According to RPBE, the (112) surface of TiCuGe2 (P4/nmm) has a RPBE E_ads(NH3, molecular) of -0.79 eV.